Calculated properties

r²SCAN predicts that TiW (space group Cmmm) has a conventional cell volume (Z = 2) of 63.99 Å³. r²SCAN gives NiAuSn4 (space group P4/mmm) a conventional cell volume (6 atoms) of 136.0 Å³. PBEsol predicts that Ni3Sn-type Mn3Sn has a conventional cell volume of 105.9 Å³, a number of formula units Z of 2 and a volume per atom of 13.24 Å³. optB88-vdW predicts that AgInClBr (space group Amm2) has a conventional cell volume (Z = 2) of 221.1 Å³.